Calculated properties

La<sub>6</sub>GeAs<sub>3</sub>Cl<sub>2</sub> in C2/m
functional: r²SCAN+rVV10
quadrupole coupling size (Cl): 0.546 MHz
highest NQR line (Cl): 0.273 MHz

Nb4Co2N in Fd-3m
functional: r2SCAN meta-GGA
mean on site force constant (Nb): 216 N/m
mean on site force constant (Co): 114 N/m
mean on site force constant (N): 230 N/m

Zr<sub>2</sub>Te in P-62m, (11-21) surface plane
functional: r2SCAN meta-GGA
surface energy: 0.95 J/m²

V<sub>2</sub>O<sub>5</sub> (divanadium pentoxide) in Cmcm
functional: r²SCAN+rVV10
remark: elastically unstable
elastic constant (C44): 15.2 GPa
elastic constant (C55): 42.7 GPa
elastic constant (C66): -9.0 GPa

K2MgTe2 in Ibam
functional: r²SCAN+rVV10 shifted to the HSE06 gap
refractive index at long wavelengths: 2.08
electronic permittivity: 4.32
refractive index at 589 nm: 2.20
birefringence at long wavelengths: 0.038
birefringence at 589 nm: 0.048
Abbe number: 12

Cs<sub>2</sub>ZrO<sub>3</sub> (cesium metazirconate) in Cmcm, neutral vacancy on the O sublattice (3-fold site), 36-atom cell, from the pure elements
functional: r²SCAN+D3(BJ)
defect formation energy: 6.08 eV

MnPd<sub>4</sub> in I4/m
functional: r2SCAN meta-GGA
bulk modulus: 166 GPa

FeNi<sub>2</sub>Ir in P4/mmm
functional: r2SCAN meta-GGA
shear modulus: 107 GPa
Young's modulus: 278 GPa
Poisson ratio: 0.30
density: 12.6 g/cm³
hydrostatic bulk modulus: 234 GPa
universal anisotropy index: 1.5

AgAlTeSe in I2<sub>1</sub>2<sub>1</sub>2<sub>1</sub>
functional: HSE06 hybrid DFT
energy of mixing from AgAlTe2 and AgAlSe2 in the I-42d structure: 14.69 meV/atom

NiMnTeO6 in P42nm
functional: r²SCAN+U and HSE06
elastic constant (C11): 269 GPa
elastic constant (C12): 182 GPa
elastic constant (C13): 139 GPa
elastic constant (C33): 425 GPa
elastic constant (C44): 115 GPa
elastic constant (C66): 198 GPa

Ag<sub>4</sub>In<sub>2</sub>Ga in P3m1
functional: r2SCAN meta-GGA
permittivity at 633 nm (ε1): -22
permittivity at 633 nm (ε2): 16

BaCrS2 in P4/nmm, neutral Ba vacancy, Ba-rich
functional: r2SCAN meta-GGA
unrelaxed formation energy: 4.86 eV
change of net moment: 0.4 μB